Calculated properties

Task: estimate the r2SCAN meta-GGA result for SrPtIn2 (Cmcm).
Answer: 300 K volume 24.93 A^3/atom, theoretical density at a temperature of 300 K 8.53 g/cm³, static bulk modulus B_0 56 GPa, B(0 K) 55 GPa, B(300 K) 52 GPa and isobaric heat capacity at 300 K 100.8 J/(mol K)

Q: What does r2SCAN meta-GGA give for Ba2MgO3 (C2/c)?
A: The vib. entropy (50 K) is 18.6 J/(mol K), the vib. entropy (100 K) is 54.6 J/(mol K), the vib. entropy (200 K) is 118.2 J/(mol K), the vib. entropy (298 K) is 166.2 J/(mol K), the vib. entropy (600 K) is 262.2 J/(mol K) and the vib. entropy (1000 K) is 336.6 J/(mol K).

Q: What does r2SCAN meta-GGA give for ScRh3Sb2 (C2/m)?
A: The energy above hull (E_hull) is 122 meV atom⁻¹, the E_coh per atom is 4.89 eV/atom, the total DOS at the Fermi energy is 0.46 per eV per atom, the γ_band is 6.54 mJ/(mol K²), the mass per unit volume is 9.00 g/cm³ and the energy of formation including the spin-orbit interaction is -0.641 eV/atom.

Q: What does r2SCAN meta-GGA give for YPt3Al9 (R32)?
A: The energy above hull (E_hull) is 0.0 meV atom⁻¹, the E_coh per atom is 5.00 eV/atom, the total DOS at the Fermi energy is 0.14 per eV per atom, the γ_band is 4.3 mJ/(mol K²), the mass per unit volume is 6.69 g/cm³ and the energy of formation including the spin-orbit interaction is -0.885 eV/atom.

Task: estimate the r2SCAN meta-GGA result for TbNi2Ge2 (I4/mmm).
Answer: energy above hull (E_hull) 0.0 meV atom⁻¹, total DOS at the Fermi energy 0.61 per eV per atom, γ_band 7.25 mJ/(mol K²) and mass per unit volume 8.80 g/cm³

Q: What does PBEsol+DMFT give for the (110) surface plane of Hf5TaFe4 (P4/mmm) (thickness t = 4.4 Å)?
A: The Sommerfeld coefficient is 40.54 mJ/(mol K²).

Task: estimate the r2SCAN meta-GGA result for ZrCo2Ga3 (Cmcm).
Answer: energy above hull (E_hull) 91 meV atom⁻¹, E_coh per atom 4.26 eV/atom, total DOS at the Fermi energy 0.49 per eV per atom, γ_band 6.90 mJ/(mol K²) and mass per unit volume 7.94 g/cm³

Task: estimate the r2SCAN+U result for AgCuF4 (I4/mcm).
Answer: energy above hull (E_hull) 93 meV atom⁻¹, total DOS at the Fermi energy 0.62 per eV per atom, γ_band 8.70 mJ/(mol K²) and mass per unit volume 5.63 g/cm³